Computed values

TiAgTe2 in P-3m1 by DFT (r2SCAN) → cell volume V (4 atoms) 99.44 Å³
ordered Sn0.5Ge0.5 in F-43m by PET-MAD-S 1.6 (machine-learned potential) → volume of the unit cell (8 atoms) 232.7 Å³
Mn2RhPt in I4/mmm by DFT (r2SCAN) → unit cell volume (8 atoms) 113.6 Å³
ZnSe in Fm-3m by hybrid DFT (HSE06) → unit cell volume 151.6 Å³, number of atoms in the cell 8, volume per atom 18.95 Å³